Calculated properties

## tetragonal HfMgN₂ [I4₁/amd]
derived from AMSET without the carriers' screening of phonons (r²SCAN's bands fitted to HSE06's, with spin-orbit coupling), and from the phonons' Boltzmann equation (r²SCAN) results
dimensionless figure of merit at 600 K, optimized over hole concentration, with the phonon thermal conductivity scaled from 300 K: 0.057